Computed values

FeB-type zirconium monosilicide
functional: r2SCAN
rms displacement at 298 K (Zr, a): 0.059 Å
rms displacement at 298 K (Zr, b): 0.059 Å
rms displacement at 298 K (Zr, c): 0.057 Å
rms displacement at 298 K (Si, a): 0.066 Å
rms displacement at 298 K (Si, b): 0.062 Å
rms displacement at 298 K (Si, c): 0.065 Å

CdSiN2 (space group Pna2_1)
functional: r2SCAN
rms displacement at 298 K (N, a): 0.068 Å
rms displacement at 298 K (N, b): 0.064 Å
rms displacement at 298 K (N, c): 0.065 Å